Computed values

Co1 S4 V2 (C2/m)
functional: PBEsol+DMFT
electronic specific-heat coefficient γ: 16.856 mJ/(mol K²)

N2 Ni1 Pb2 (I4/mmm), lattice parameters set to Ca2NiN2 values
functional: PBEsol+DMFT
electronic specific-heat coefficient γ: 6.380 mJ/(mol K²)